r2SCAN meta-GGA gives a CrB/β-Ga2O3(001) Schottky junction a γ_int of 2.65 J/m^2.
r2SCAN meta-GGA gives a Mo/InGaAs2(110) Schottky junction a γ_int of 1.34 J/m^2.
r2SCAN meta-GGA predicts that a Ta2Ni/AlGaAs2(110) Schottky junction has a γ_int of 1.04 J/m^2.
r2SCAN meta-GGA gives YIr on α-Ga2O3(0001) a γ_int of -1.47 J/m^2.